With r²SCAN, we obtain for hexagonal Li3B2C6 (P6/mmm) a volume of the conventional unit cell of 84.70 Å³ and a number of formula units Z of 1.
Calculations on tetragonal V3Ta2TiC6 (P4mm) with PBEsol yield a volume of the conventional unit cell of 117.4 Å³ and a number of formula units Z of 1.
With r²SCAN+D3(BJ), we obtain for monoclinic ZrSnSe4 (P2/m) a volume of the conventional unit cell (Z = 1) of 156.4 Å³ and a volume per atom of 26.07 Å³.
With r²SCAN+rVV10, we obtain for monoclinic La4AgSe2S (P2/m) a volume of the conventional unit cell of 224.3 Å³, a number of atoms in the cell of 8 and a volume per atom of 28.04 Å³.
Calculations on rhombohedral AlSiSe (R-3m) with r²SCAN+D4 yield a volume of the conventional unit cell (hexagonal axes, Z = 6) of 443.9 Å³.
Calculations on trigonal Zr2Sn2S5Se3 (P3m1) with PET-MAD-S 1.6+D3(BJ) (machine-learned potential) yield a volume of the conventional unit cell of 286.9 Å³ and a number of formula units Z of 1.
With MS-PBEl, we obtain for hexagonal Mg3Ir2RhIn3 (P-62m) a volume of the conventional unit cell (9 atoms) of 157.1 Å³.
With PBEsol, we obtain for monoclinic NaAsTi2O6 (C2/m) a volume of the conventional unit cell (Z = 2) of 266.0 Å³.
Calculations on antiperovskite Li3SH with PET-OMat-S (machine-learned potential) yield a volume of the conventional unit cell (5 atoms) of 54.95 Å³.
Calculations on SrHfCoAs2 (I-4m2) with r²SCAN yield a volume of the conventional unit cell (Z = 2) of 216.3 Å³ and a volume per atom of 21.63 Å³.
Calculations on monoclinic V2Pd5Pt5 (C2/m) with r²SCAN+rVV10 yield a volume of the conventional unit cell (24 atoms) of 349.2 Å³.
Calculations on GdNiSb (F-43m) with PBEsol yield a volume of the conventional unit cell of 251.2 Å³ and a number of atoms in the cell of 12.
With rev-vdW-DF2, we obtain for rhombohedral Hf3NbS8 (R-3m) a volume of the conventional unit cell (hexagonal axes) of 779.8 Å³ and a number of atoms in the cell of 36.
With MEAM (force field), we obtain for face-centered cubic Rh a volume of the conventional unit cell (4 atoms) of 54.87 Å³.
With PET-OMat-S (machine-learned potential), we obtain for Sr5N2Se2 (C2/m) a volume of the conventional unit cell (18 atoms) of 486.8 Å³.
With MACE-MPA-0 (machine-learned potential), we obtain for tetragonal La4Sn3PbO4 (I4mm) a volume of the conventional unit cell (24 atoms) of 558.6 Å³.
Calculations on MgAg2GeTe4 (I-42m) with PBEsol yield a volume of the conventional unit cell (Z = 2) of 497.9 Å³ and a volume per atom of 31.12 Å³.
With PBE, we obtain for tetragonal ordered Ba0.25Ca0.75Au (P4/mmm) a volume of the conventional unit cell (8 atoms) of 207.8 Å³.
With vdW-DF3-opt1, we obtain for Y4InS3 (I4/mmm) a volume of the conventional unit cell (Z = 2) of 363.4 Å³.
Calculations on AuAg (Pmma) with PBEsol yield a volume of the conventional unit cell of 67.27 Å³ and a number of atoms in the cell of 4.
Calculations on rhombohedral NaGaSSe (R3m) with r²SCAN+D3(BJ) yield a volume of the conventional unit cell (hexagonal axes, Z = 6) of 474.0 Å³.
Calculations on LaNi2B2C (I4/mmm) with PET-OMat-S (machine-learned potential) yield a volume of the conventional unit cell (Z = 2) of 140.5 Å³ and a volume per atom of 11.71 Å³.
Calculations on tetragonal Cu2ZnGeSe4 (I-4) with revPBE+D3 yield a volume of the conventional unit cell (Z = 2) of 340.2 Å³ and a volume per atom of 21.26 Å³.
With optB88-vdW, we obtain for Cd2Ag3 (Immm) a volume of the conventional unit cell (10 atoms) of 188.6 Å³.
With PBEsol, we obtain for tetragonal YCu2GeP (I4mm) a volume of the conventional unit cell (Z = 2) of 155.5 Å³.
Calculations on Sn5S6 (R-3m) with vdW-DF-cx yield a volume of the conventional unit cell (hexagonal axes) of 781.5 Å³ and a number of atoms in the cell of 33.
Calculations on trigonal Ag2BiAsSnS6 (P312) with SevenNet-l3i5 (machine-learned potential) yield a volume of the conventional unit cell (Z = 1) of 248.4 Å³.
Calculations on triclinic Ti53GaC27N27 (P1) with r²SCAN yield a volume of the conventional unit cell of 1058 Å³ and a number of formula units Z of 1.
With PET-OMat-S+D3(BJ) (machine-learned potential), we obtain for monoclinic C18H10Cl2N2O4 (P2_1/c) a volume of the conventional unit cell of 733.7 Å³ and a number of formula units Z of 2.
With LDA, we obtain for TiSnS2Te2 (P3m1) a volume of the conventional unit cell (6 atoms) of 141.3 Å³.
Calculations on cubic TiIrMgAl (F-43m) with BLYP yield a volume of the conventional unit cell of 251.9 Å³, a number of atoms in the cell of 16 and a volume per atom of 15.74 Å³.
With r²SCAN, we obtain for BaH6F8 (P-62c) a volume of the conventional unit cell of 652.8 Å³ and a number of formula units Z of 4.